Computed values

Compound  Symmetry  System  Theory  Incompressibility [GPa]  experimental value
Y2NiIrAl4  Amm2  -  r²SCAN  101  -
NbIr2Al5  I4/mmm  keeping the NbNi2Al5 lattice  r²SCAN  232  -
Mg3PdAg  Cmcm  -  r²SCAN  67  -
V2PdNi3  P4/mmm  -  r²SCAN  217  -
Sr2GeS4  P2_1/m  -  r2SCAN+rVV10  40  -
Sc3SeS3  I4_132  -  r2SCAN+rVV10  72  -
CoNi5  P-62m  -  r²SCAN  225  -
Y5Cr2C7  Cmmm  -  r²SCAN  122  -
TiNbSn  Cmcm  -  r²SCAN  134  -
Mo2RhNi  Pmmm  -  PBEsol  279  -
Hf4AuGeC2  P-6m2  -  r²SCAN  168  -
Y4TiO4Se4  C2/m  -  r²SCAN  81  -
Ta7W5  Cmmm  -  EAM (force field)  234  -
MnAl5  Pmma  -  r²SCAN  86  -
antifluorite Be2B  Fm-3m  -  rev-vdW-DF2  147  bulk modulus 126 GPa (ceramic, ultrasonic velocity)
MnSi2  P4/mmm  -  LDA  196  -
NdNi4Si  Cmmm  -  r²SCAN  159  -
SrAg4  I4/mmm  -  r²SCAN  58  -
TiPd2  Immm  -  r²SCAN  178  -
BaMo6S8 Chevrel phase  -  -  PBEsol  64  -
CuCoAlO4  P4122  -  r2SCAN+U  198  -
Y5Mg4Hf  P4/mmm  -  r²SCAN  47  -
Y5Zn  C2/m  -  r²SCAN  43  -
TiSeHBr  R3m  on the lattice of HfSeHBr  rev-vdW-DF2  23  -